Sr2ZnO3 in Pnma, Zn on Sr's site, site 4c at 0.22 0.25 0.95, in the growth that favours it most by r²SCAN with HSE06 band edges -> formation energy with Fermi level in mid gap 1.31 eV
orthorhombic Au4Br3Cl in No. 35 by r²SCAN+rVV10 -> energy above hull 12 meV/atom, cohesive energy 2.78 eV/atom, density 8.33 g/cm³, formation energy with spin-orbit coupling -0.127 eV/atom
hexagonal AlCuLa in No. 187 by optB88-vdW -> bulk modulus 62 GPa
La2CoIr in Amm2 by r2SCAN -> field gradient Vzz (Co) 1.35 ×10²¹ V/m², quadrupole coupling size (Co) 13.7 MHz, highest NQR line (Co) 2.79 MHz
Y3Ag3TiSe8 in R-3m by r²SCAN+rVV10 -> energy above hull 77 meV/atom, cohesive energy 4.60 eV/atom, density 5.73 g/cm³
rhombohedral Sr3Ba2 in No. 166 by r2SCAN -> energy above hull 0.0 meV/atom, cohesive energy 1.91 eV/atom, density 2.93 g/cm³
tetragonal SnGa4Sb2Se in No. 121, T = 300 K by r²SCAN+rVV10 -> lattice thermal conductivity within one 100 nm grain (a) 5.3 W/(m K), lattice thermal conductivity within one 100 nm grain (b) 5.3 W/(m K), lattice thermal conductivity within one 100 nm grain (c) 4.0 W/(m K)
Cu3VS4(110)/InGaSb2(100) [zincblende (110)] stack by r²SCAN+rVV10 -> shortest distance across 2.47 Å
orthorhombic Au3LaCa2 in No. 65 by r2SCAN -> interband ε2 (0.5 eV) 85, interband ε2 (0.75 eV) 33, interband ε2 (1 eV) 20, interband ε2 (1.25 eV) 12, interband ε2 (1.5 eV) 9.8, interband ε2 (2 eV) 7.3
MnAu4Al2 in I4/mmm, Cu substituting for Mn, 1 in 4 by PBEsol+DMFT -> largest lasting moment of a d shell in the paramagnet 3.452 μB, largest instantaneous moment of a d shell 3.604 μB
hexagonal NiYP in No. 194 by r2SCAN -> vibrational free energy (50 K) 38 meV/atom, vibrational free energy (100 K) 36 meV/atom, vibrational free energy (200 K) 21 meV/atom, vibrational free energy (298 K) -4 meV/atom, vibrational free energy (600 K) -123 meV/atom, vibrational free energy (1000 K) -338 meV/atom
orthorhombic MgSr2P2 in No. 36, hole carriers by r²SCAN+SOC -> highest power factor over relaxation time (with a coefficient of at least 100 microvolt per K, 300 K) 5.9 ×10¹⁰ W/(m K² s)
monoclinic Zn2PdY2 in No. 12 by r2SCAN -> states at the Fermi level per eV per atom of its element (Y 4d) 0.99, states at the Fermi level per eV per atom of its element (Pd 4d) 0.13, states at the Fermi level per eV per atom of its element (Zn 3d) 0.010
orthorhombic AlAgY in No. 44 by HSE06 -> density of states within about 0.2 eV of the Fermi level 0.360 states/eV per atom, shear modulus (Hill average) 46.93 GPa, Young's modulus (Hill average) 117.1 GPa, Poisson's ratio (Hill average) 0.247, longitudinal speed of sound in a polycrystal 4.950 km/s, transverse speed of sound in a polycrystal 2.867 km/s
tetragonal InAgGeSe4 in No. 82 by r²SCAN+rVV10 -> calculated band gap 1.45 eV; vs expt.: InAgGeSe4 (tetragonal): band gap = 1.58 eV
hexagonal cesium tetragermanate in No. 176 by r²SCANh -> energy of formation -1.90 eV/atom
tetragonal Hf2Ra3O7 in No. 139 by r2SCAN -> electron density of states mass 1.4 m_e, effective density of conduction states at 300 K 4.4e+19 per cm³, distance to the next conduction band 0.00 eV, hole mass 2.0 m_e, hole density of states mass 4.7 m_e, effective density of valence states at 300 K 2.5e+20 per cm³
Ba4Ta2O9(0001) with a cubic ZrO2(111) overlayer by r²SCAN+rVV10 with HSE06 band edges -> valence offset (film less substrate) -3.74 eV, conduction offset (film less substrate) -4.34 eV
tetragonal V5CdRb4O15Cl in No. 75 by r2SCAN (remark: signs depend on the cell's orientation) -> Pockels coefficient (r51) -3.99 pm/V, Pockels coefficient (r13) -2.78 pm/V, Pockels coefficient (r33) -1.37 pm/V, Pockels coefficient (r41) -0.49 pm/V
Na2Cr2SnSe6 in C2/m by r2SCAN -> mean electron mass 1.30 m_e
orthorhombic Y3Ge4 in No. 63 by r2SCAN (remark: has imaginary modes) -> most imaginary phonon frequency -48 cm-1, highest phonon frequency 222 cm-1
rhombohedral FeGe2As in No. 160 by r2SCAN -> density 5.12 g/cm³, energy above competing phases 262 meV/atom, cohesive energy 3.62 eV/atom, states at Fermi level 0.15 per eV per atom
monoclinic NiCs3O3 in No. 14 by r²SCAN+U -> volume 23.4 Å³/atom
TlInSe in C2/m, +1% biaxial strain in the (001) plane by TM -> density of states within about 0.2 eV of the Fermi level 0.201 states/eV per atom
tetragonal Cu8Co in No. 139 by HSE06 -> density of states within about 0.2 eV of the Fermi level 0.246 states/eV per atom, spin polarisation near the Fermi level -4.85 %, largest spin moment on one atom 2.003 μB
BaAgTe2Se4 in I-42m by r²SCAN+rVV10 -> colour CIELAB (L*) 66, colour CIELAB (a*) 1, colour CIELAB (b*) 4, colour CIELAB (C*) 4
monoclinic CsK2Mn3P4O14Cl in No. 13 by r²SCAN+U -> net moment 0.00 μB/atom
orthorhombic Al5As3O3 in No. 25 by LC-ωPBE -> volume 18.8 Å³/atom
tetragonal Ag2SrSi2 in No. 139, neutral Si-site vacancy (V_Si), pure-element reservoirs, 25-atom supercell by MACE-MPA-0 (machine-learned potential) -> defect formation energy 1.23 eV
Cd2MgCaSe4 in P2/m by r2SCAN (remark: without LO-TO splitting) -> top optical phonon 237 cm-1
BeO(10-10) with a SrBi2Ta2O9(110) overlayer by r²SCAN+rVV10 with HSE06 band edges -> valence offset (film less substrate) 0.83 eV, conduction offset (film less substrate) -5.02 eV
arsenopyrite-type RuSbTe by r2SCAN -> energy above hull 18 meV/atom, cohesive energy 4.06 eV/atom, density 8.70 g/cm³, formation energy with spin-orbit coupling -0.353 eV/atom; vs expt.: density = 8.87 g/cm³ (arsenopyrite type, 298 K, X-ray density)